DFT results

In4NAs2Sb (R3m, No. 160)
functional: HSE06
cell volume V (hexagonal axes): 635.3 Å³
number of formula units Z: 3

Bi14GeTcAs8S12 (P3m1, No. 156)
functional: r²SCAN+rVV10
cell volume V (36 atoms): 927.4 Å³

La5Hg2 (C2/c)
functional: r2SCAN
cell volume V (Z = 4): 913.6 Å³
volume per atom: 32.63 Å³

NbTc2Si (P4_2/n, No. 86)
functional: PBEsol
cell volume V (Z = 8): 470.1 Å³

Ta2WTiC4 (Amm2, No. 38)
functional: PET-OMat-S (machine-learned potential)
cell volume V (16 atoms): 177.9 Å³

Tl2PtBr5F (I4mm, No. 107)
functional: r2SCAN
cell volume V (Z = 2): 527.6 Å³

PtNiGa2 (P4/mmm)
functional: PBEsol
cell volume V (4 atoms): 53.22 Å³
volume per atom: 13.30 Å³

Co2HfGa (P4/mmm, No. 123)
functional: r²SCAN-L
cell volume V: 53.86 Å³
number of atoms in the cell: 4

GaZrSe (I4/mmm, No. 139)
functional: r²SCAN+rVV10
cell volume V: 458.9 Å³
number of formula units Z: 8

Fe3Co2 (P4/mmm, No. 123)
functional: EAM (force field)
cell volume V (Z = 2): 114.4 Å³
volume per atom: 11.44 Å³

Cd4SSeTe2 (P-42m)
functional: PBEsol
cell volume V: 240.7 Å³
number of formula units Z: 1

LuAsO4 (I41/amd)
functional: LDA
cell volume V (Z = 4): 294.8 Å³

rocksalt CaS
functional: r²SCAN+D4
cell volume V: 183.1 Å³
number of atoms in the cell: 8
volume per atom: 22.89 Å³

Zn2CdHgS4 (P-42m, No. 111)
functional: Stillinger-Weber (force field)
cell volume V: 177.9 Å³
number of formula units Z: 1
volume per atom: 22.24 Å³

Pa5Ni4In (P4/m, No. 83)
functional: r2SCAN
cell volume V: 192.6 Å³
number of formula units Z: 1

Hg4ZnSe5 (R3m, No. 160)
functional: PBEsol
cell volume V (hexagonal axes): 829.7 Å³
number of atoms in the cell: 30